Compound; Symmetry; Theory; Refractive index at long wavelengths; Electronic permittivity; Refractive index at 589 nm; Birefringence at long wavelengths; Birefringence at 589 nm; Abbe number
K2LiIrH6; P-3m1, trigonal; r²SCAN shifted to the HSE06 gap; 1.74; 3.04; 1.78; 0.047; 0.054; 29
K2SrP2O6; C2/m, monoclinic; r²SCAN shifted to the HSE06 gap; 1.62; 2.63; 1.64; 0.004; 0.004; 60